Simulation summary

Crystal	Space group	Case	Method	Remark	Result
Ba2Au6InSi	R-3m	-	r2SCAN	-	energy above hull 58 meV/atom; cohesive energy 3.73 eV/atom; states at Fermi level 0.34 per eV per atom; unenhanced Sommerfeld coefficient 8.0 mJ/(mol K²); density 10.62 g/cm³; formation energy with spin-orbit coupling -0.559 eV/atom
Pd4Zn3	R-3	-	r2SCAN	-	energy above hull 13 meV/atom; cohesive energy 3.51 eV/atom; states at Fermi level 0.39 per eV per atom; unenhanced Sommerfeld coefficient 6.51 mJ/(mol K²); density 10.46 g/cm³
NbGa	I4_1/amd	-	r2SCAN	-	energy above hull 22 meV/atom; cohesive energy 5.04 eV/atom; states at Fermi level 0.25 per eV per atom; unenhanced Sommerfeld coefficient 1.18 mJ/(mol K²); density 8.17 g/cm³
Y6PtAg5	Cmmm	-	r2SCAN	-	energy above hull 5 meV/atom; cohesive energy 4.22 eV/atom; states at Fermi level 0.57 per eV per atom; unenhanced Sommerfeld coefficient 16.2 mJ/(mol K²); density 7.54 g/cm³; formation energy with spin-orbit coupling -0.492 eV/atom
YTiP	Pnma	-	r2SCAN	-	energy above hull 66 meV/atom; cohesive energy 5.25 eV/atom; states at Fermi level 0.13 per eV per atom; unenhanced Sommerfeld coefficient 0.93 mJ/(mol K²); density 4.88 g/cm³
V3Cr2Ru	P4/mmm	-	r2SCAN	-	energy above hull 41 meV/atom; cohesive energy 4.73 eV/atom; states at Fermi level 0.44 per eV per atom; unenhanced Sommerfeld coefficient 6.24 mJ/(mol K²); density 7.71 g/cm³
NiRh2S2	Ibam	-	r2SCAN	-	energy above hull 109 meV/atom; cohesive energy 4.65 eV/atom; states at Fermi level 0.24 per eV per atom; unenhanced Sommerfeld coefficient 2.85 mJ/(mol K²); density 8.10 g/cm³
Hf2TiTe6	C2/m	-	r²SCAN+rVV10	-	energy above hull 21 meV/atom; cohesive energy 4.61 eV/atom; states at Fermi level 0.27 per eV per atom; unenhanced Sommerfeld coefficient 5.67 mJ/(mol K²); density 7.06 g/cm³; formation energy with spin-orbit coupling -0.907 eV/atom
Yb3BiRu4O14	R-3m	-	r2SCAN	-	energy above hull 3 meV/atom; cohesive energy 5.34 eV/atom; states at Fermi level 0.81 per eV per atom; unenhanced Sommerfeld coefficient 41.8 mJ/(mol K²); density 8.60 g/cm³; formation energy with spin-orbit coupling -1.999 eV/atom
FeCuS	P4/nmm	-	PBEsol+DMFT	-	electronic heat capacity coefficient γ 4.524 mJ/(mol K²)
Ta2MoN3	R32	-	PBEsol+DMFT	-	electronic heat capacity coefficient γ 6.336 mJ/(mol K²)
TiNbMn	Imma	-	r2SCAN	-	energy above hull 141 meV/atom; cohesive energy 4.72 eV/atom; states at Fermi level 0.61 per eV per atom; unenhanced Sommerfeld coefficient 4.32 mJ/(mol K²); density 6.66 g/cm³
Rb4CaPu3O8	R-3m	-	r2SCAN	-	energy above hull 0.0 meV/atom; cohesive energy 5.03 eV/atom; states at Fermi level 0.48 per eV per atom; unenhanced Sommerfeld coefficient 17.9 mJ/(mol K²); density 7.17 g/cm³; formation energy with spin-orbit coupling -2.689 eV/atom
CuSc2B4O10	P21/c	-	r2SCAN	-	vibrational entropy (50 K) 5 J/(mol K); vibrational entropy (100 K) 31 J/(mol K); vibrational entropy (200 K) 107 J/(mol K); vibrational entropy (298 K) 189 J/(mol K); vibrational entropy (600 K) 401 J/(mol K); vibrational entropy (1000 K) 593 J/(mol K)
AgRuO3	R-3	-	r2SCAN	-	vibrational entropy (50 K) 14.5 J/(mol K); vibrational entropy (100 K) 39.0 J/(mol K); vibrational entropy (200 K) 83.0 J/(mol K); vibrational entropy (298 K) 119.5 J/(mol K); vibrational entropy (600 K) 196.0 J/(mol K); vibrational entropy (1000 K) 257.5 J/(mol K)
glassy 83.9HfO2-7.5La2O3-8.6SiO2 (mol%)	-	-	r²SCAN+rVV10	a learned potential made the glass	vibrational entropy at 300 K 2.49 k_B per atom; zero-point energy 68.2 meV/atom
VCuZn	I4mm	-	r2SCAN	-	energy above hull 21 meV/atom; cohesive energy 3.40 eV/atom; states at Fermi level 0.42 per eV per atom; unenhanced Sommerfeld coefficient 3.00 mJ/(mol K²); density 7.62 g/cm³
HfPtCo4	F-43m	-	PBEsol+DMFT	-	electronic heat capacity coefficient γ 84.60 mJ/(mol K²)
rutile vanadium dioxide (VO2)	P4_2/mnm	under 2.5 GPa pressure	PBEsol+DMFT	-	electronic heat capacity coefficient γ 19.416 mJ/(mol K²)
Rh2Pt3	R-3m	-	PBEsol+DMFT	-	electronic heat capacity coefficient γ 24.330 mJ/(mol K²)
VPd6Hg	P4/mmm	-	r2SCAN	-	energy above hull 0.0 meV/atom; cohesive energy 3.97 eV/atom; states at Fermi level 0.61 per eV per atom; unenhanced Sommerfeld coefficient 11.60 mJ/(mol K²); density 12.08 g/cm³; formation energy with spin-orbit coupling -0.261 eV/atom
VCuAu	P4/nmm	-	r2SCAN	-	energy above hull 80 meV/atom; cohesive energy 4.02 eV/atom; states at Fermi level 0.52 per eV per atom; unenhanced Sommerfeld coefficient 3.69 mJ/(mol K²); density 12.06 g/cm³; formation energy with spin-orbit coupling -0.039 eV/atom
Ca2YW2O8(AsO4)	I41/a	-	r2SCAN	-	vibrational entropy (50 K) 25 J/(mol K); vibrational entropy (100 K) 88 J/(mol K); vibrational entropy (200 K) 230 J/(mol K); vibrational entropy (298 K) 349 J/(mol K); vibrational entropy (600 K) 612 J/(mol K); vibrational entropy (1000 K) 828 J/(mol K)
MgFeIrO6	P-31c	-	r²SCAN+U	-	isochoric heat capacity (50 K) 17.1 J/(mol K); isochoric heat capacity (100 K) 56.7 J/(mol K); isochoric heat capacity (200 K) 127.8 J/(mol K); isochoric heat capacity (298 K) 167.4 J/(mol K); isochoric heat capacity (600 K) 207.0 J/(mol K); isochoric heat capacity (1000 K) 217.8 J/(mol K)